SiSe2 (P-3m1); HSE06+D3; volume of the unit cell: 64.75 Å³; number of formula units Z: 1; volume per atom: 21.58 Å³
Fe3Pt4In (Pmmm); r2SCAN; cell volume V (Z = 1): 118.7 Å³; volume per atom: 14.83 Å³
Cs4BSe2I3 (P4/mmm); r2SCAN; cell volume: 456.0 Å³; number of atoms in the cell: 10
Cs2SCl4Br2 (I4/mmm); PBEsol; unit cell volume (18 atoms): 546.1 Å³
Hf4SSe6Te (Cm); rVV10; volume of the unit cell: 631.1 Å³; number of formula units Z: 2
CuZnV2 (P4mm); PET-MAD-S 1.6 (machine-learned potential); conventional cell volume: 52.22 Å³; number of atoms in the cell: 4
Ga5PAs4 (Imm2); PET-MAD-S 1.6 (machine-learned potential); unit cell volume: 445.6 Å³; number of formula units Z: 2; volume per atom: 22.28 Å³
Rb2TeO4 (P2_1/c); r2SCAN+rVV10; conventional cell volume (56 atoms): 1012 Å³; volume per atom: 18.08 Å³